First-principles data

r2SCAN meta-GGA run on tetragonal Mn3Ni14Be8Si3 (P4/nmm, tetragonal) finished: conventional cell volume = 553.3 Å³, number of atoms in the cell = 56, volume per atom = 9.880 Å³
DFT (PBEsol) run on rock-salt KBr (Fm-3m) finished: volume of the unit cell = 281.1 Å³, number of atoms in the cell = 8
PET-OMat-S (machine-learned potential) run on rhombohedral Zr2CrN (R-3m, rhombohedral) finished: volume of the conventional unit cell (hexagonal axes, 12 atoms) = 195.5 Å³
r2SCAN+U run on monoclinic PtAu2CrO6 (P2/m, monoclinic) finished: volume of the conventional unit cell = 120.4 Å³, number of atoms in the cell = 10
DFT (PBEsol) run on cubic LiCuBi (F-43m, cubic) finished: unit-cell volume (Z = 4) = 245.8 Å³
HSE06 hybrid DFT run on orthorhombic YbAuIn2 (Cmcm, orthorhombic) finished: cell volume = 382.1 Å³, number of atoms in the cell = 16, volume per atom = 23.88 Å³
r2SCAN+rVV10 run on orthorhombic CeErTe3 (Cmcm, orthorhombic) finished: cell volume V = 652.8 Å³, number of formula units Z = 4, volume per atom = 32.64 Å³
r2SCAN meta-GGA run on trigonal HfTaN (P3m1, trigonal) finished: conventional cell volume (3 atoms) = 42.72 Å³
r2SCAN+rVV10 run on monoclinic RbK2LuBr6 (Pc, monoclinic) finished: unit cell volume (Z = 2) = 698.0 Å³
r2SCAN meta-GGA run on rhombohedral HgZnSSe (R3m, rhombohedral) finished: unit cell volume (hexagonal axes) = 292.1 Å³, number of formula units Z = 3
DFT-LDA run on Zn2SnTe3 (P-3m1) finished: volume of the conventional unit cell (Z = 1) = 144.8 Å³, volume per atom = 24.13 Å³
HSE06 hybrid DFT run on trigonal In3BP3Sb (P3m1, trigonal) finished: unit cell volume = 193.0 Å³, number of atoms in the cell = 8
MACE-MPA-0 (machine-learned potential) run on Ni2SiO4 (Fd-3m) finished: unit cell volume = 539.4 Å³, number of formula units Z = 8, volume per atom = 9.632 Å³
r2SCAN+U run on rhombohedral K4VF6 (R-3c, rhombohedral) finished: cell volume (hexagonal axes, Z = 6) = 1103 Å³
HSE06 hybrid DFT run on orthorhombic InBiO4 (Cmcm, orthorhombic) finished: unit cell volume (24 atoms) = 369.4 Å³
r2SCAN+rVV10 run on monoclinic Rb2Tl2Te2S (C2/m, monoclinic) finished: volume of the conventional unit cell = 534.5 Å³, number of formula units Z = 2
r2SCAN meta-GGA run on triclinic Cs5In(CN2)3 (P1, triclinic) finished: volume of the unit cell = 380.6 Å³, number of atoms in the cell = 15, volume per atom = 25.37 Å³
r2SCAN meta-GGA run on monoclinic Ge3SnC4 (Pm, monoclinic) finished: cell volume V = 113.6 Å³, number of formula units Z = 1, volume per atom = 14.19 Å³
r2SCAN meta-GGA run on rhombohedral LiUO3 (R-3c, rhombohedral) finished: unit cell volume (hexagonal axes) = 385.2 Å³, number of formula units Z = 6, volume per atom = 12.84 Å³
GFN1-xTB (tight binding) run on orthorhombic Nb8Cu (Fmmm, orthorhombic) finished: cell volume V (36 atoms) = 667.7 Å³, volume per atom = 18.55 Å³
SevenNet-0+D3(BJ) (machine-learned potential) run on rhombohedral NaNbSe3 (R-3, rhombohedral) finished: unit-cell volume (hexagonal axes, 30 atoms) = 755.1 Å³, volume per atom = 25.17 Å³
DFT (PBEsol) run on orthorhombic LaHf3 (Cmmm, orthorhombic) finished: volume of the unit cell = 188.8 Å³, number of atoms in the cell = 8, volume per atom = 23.61 Å³
r2SCAN meta-GGA run on tetragonal La2YMg (P4mm, tetragonal) finished: cell volume (Z = 1) = 134.1 Å³, volume per atom = 33.52 Å³
r2SCAN meta-GGA run on rhombohedral NaSb3O8 (R-3, rhombohedral) finished: volume of the conventional unit cell (hexagonal axes, 36 atoms) = 400.0 Å³